- trigonal Mg3 P4 Y2 in P3m1, no. 156, temperature: 300: Boltzmann equation in PET-MAD, on a structure that the potential relaxed and DFT didn't average lattice thermal conductivity at 300 K from the Boltzmann transport equation with a machine-learned potential 3.92 W m⁻¹ K⁻¹, largest eigenvalue of the κ_l tensor at 300 K (MLIP + BTE) 4.85 W m⁻¹ K⁻¹, MLIP-BTE phonon thermal conductivity at 300 K, minimised over all directions 2.06 W m⁻¹ K⁻¹, max-to-min anisotropy ratio of the phonon thermal conductivity at 300 K from BTE calculations with a machine-learned force field 2.35, average lattice thermal conductivity without isotope scattering at 300 K from the Boltzmann transport equation with a machine-learned interatomic potential 3.95 W m⁻¹ K⁻¹, avg. phonon linewidth/frequency (300 K, BTE, ML potential) 2.1 %
- NiCu in I41/amd: PBEsol lattice parameter a 3.518 angstrom, c-axis length 6.965 angstrom, density 9.419 g/cm^3, mean distance to the closest neighbouring atom 2.475 angstrom
- MgCd5Te5Se in Cm: PBE cell volume per atom 34.8 Å³ per atom
- ClSi–Si(CH3) dimer structure (ε = +1.5%): Quantum ESPRESSO (PBE, equivalent core) ΔE_B(Si 2p) of the left atom 0.70 eV, Si 2p core-level shift of the right atom 0.22 eV
- GaSb grown in a hydrogen ambient (10^−3 bar, 700 °C, anion share 0.75) with Zn at a doping level of 10^19.95 cm⁻³ and given a post-growth anneal at 500 °C: VASP (PBEsol with hybrid band edges) (remark: in holes, at the solubility limit) base-10 logarithm of the doping limit per cm³ 20.41
- CaC2-type YC2, uniaxial strain ∥ [001]: -2%: PBEsol frequency of the lowest Γ-point optical mode (negative values denote imaginary frequencies) 331.4 cm⁻¹
- cubic Co1 Fe1 Mn1 Si1 in F-43m, no. 216: HSE06 HSE06 band gap 0.00 eV
- monoclinic Cr1 Fe1 H2 O4 in P2_1, no. 4: r2SCAN+U density 4.45 g/cm^3, decomposition energy (negative if stable) 5 meV per atom